Simulation summary

r2SCAN+U run on RbBa₂Ni₂F₉ (space group R3m, No. 160) finished: net magnetic moment = 0.00 μB per atom
r2SCAN+rVV10 run on FeIn₂Se₃S (space group R3m, No. 160) (remark: the magnetic order is undecided) finished: net magnetic moment = 0.00 μB per atom
DFT-r2SCAN run on FeTaTeSe₂ (space group Pm, No. 6) (remark: not the ground state) finished: net magnetic moment = 0.59 μB per atom
DFT (LDA) run on AlCo3 (space group Pm-3m) finished: net magnetic moment = 0.86 μB per atom